Calculated properties

| Crystal | Symmetry | System | Theory | Remark | Result |
|---|---|---|---|---|---|
| cubic TaAl | P2_13, no. 198 | in the TaSn lattice | TM | - | density of states within about 0.2 eV of the Fermi energy 0.904 states/eV per atom |
| cubic RuIr3 | Pm-3m, no. 221 | in the FeIr3 lattice | r²SCAN | - | density of states within about 0.2 eV of the Fermi energy 0.895 states/eV per atom; Hill shear modulus 258.2 GPa; Hill-averaged Young's modulus 636.7 GPa; C11 668.3 GPa; C12 261.4 GPa; C44 302.9 GPa |
| YRu2Ga2C | P4/mmm | - | r²SCAN | - | density of states within about 0.2 eV of the Fermi energy 0.475 states/eV per atom; ħω_p (directional average) 4.141 eV; free-carrier plasma energy in the ab plane 4.058 eV; intraband plasma frequency ω_p (E ∥ c) 4.301 eV; direction-averaged resistivity scaling figure of merit (ρ_0λ) 13.19 10⁻¹⁶ Ω m²; ρ_0λ within the basal plane 13.38 10⁻¹⁶ Ω m² |
| orthorhombic Mo2Co5Rh | Amm2, no. 38 | +1% isotropic strain within the (010) plane | r²SCAN | - | density of states within about 0.2 eV of the Fermi energy 0.646 states/eV per atom; spin polarization around the Fermi energy 19.64 %; maximum spin magnetic moment on a single atom 0.967 Bohr magnetons |
| ReB2-type ruthenium diboride | - | +1% [0001] uniaxial strain | GGA-PBEsol | - | density of states within about 0.2 eV of the Fermi energy 0.353 states/eV per atom; E(ε) − E(0) 2.081 meV atom⁻¹; uniaxial stress σ (positive in tension) 7.556 GPa |
| monoclinic Ca4Pt | P2/m, no. 10 | - | HSE | - | density of states within about 0.2 eV of the Fermi energy 0.534 states/eV per atom |
| tetragonal TiNb5Sb2 | P-4m2, no. 115 | - | GGA-PBEsol | - | density of states within about 0.2 eV of the Fermi energy 0.986 states/eV per atom; Hill shear modulus 69.20 GPa; Hill-averaged Young's modulus 183.7 GPa; C11 298.6 GPa; C12 115.0 GPa; C13 117.8 GPa |
| hexagonal Zr2S | P6_3/mmc, no. 194 | - | LDA | - | density of states within about 0.2 eV of the Fermi energy 0.432 states/eV per atom |
| hexagonal Ni3C (nickel carbide) | P6_322, no. 182 | +1.5% isotropic strain within the (10-10) plane | LDA | - | density of states within about 0.2 eV of the Fermi energy 0.649 states/eV per atom |
| monoclinic PdAlF6 | C2/m, no. 12 | in the PdInF6 lattice | mTASK | doubtful: the average over energy may be far from the value at the Fermi level itself, and can even change the other way | density of states within about 0.2 eV of the Fermi energy 0.680 states/eV per atom |
| monoclinic Sr2AuCu (100) surface | P2_1/m, no. 11 | thickness t = 11.5 Å | HSE | - | density of states within about 0.2 eV of the Fermi energy 0.402 states/eV per atom |
| trigonal Ta3W2CN4 | P3m1, no. 156 | - | HSE | - | density of states within about 0.2 eV of the Fermi energy 0.187 states/eV per atom |